{"formula": "RbK2InSb2", "sg": "Ibam, orthorhombic", "xc": "r²SCAN+rVV10", "occupation n_5p per In atom": 2.0, "occupation n_5s per Sb atom": 1.7, "DOS-weighted average of E − E_VBM over occupied Sb 5s states [eV]": -8.04, "occupation n_5p per Sb atom": 4.2, "DOS-weighted average of E − E_VBM over occupied Sb 5p states [eV]": -1.00}
{"formula": "SrRuO3 (monostrontium ruthenate)", "sg": "Cmcm, orthorhombic", "xc": "r²SCAN shifted to the HSE06 gap", "calculated offset of the absorption onset above the band gap [eV]": 0.03, "direct optical absorption coefficient α at λ = 589 nm [per μm]": 10, "limiting efficiency of a 0.5-micrometre-thick solar cell based on the direct absorption spectrum [%]": 23.0}